First-principles data

At the HSE06+D3 level, Si2Se (Cmcm) (temperature: 300) shows a κL along c at room temperature (HSE06, phonon BTE) of 26.84 W m-1 K-1.
According to HSE06, Ir₂S₃ (iridium(III) sulfide) (Pbcn) (temperature: 300) has a κL along c at room temperature (HSE06, phonon BTE) of 43.23 W m-1 K-1.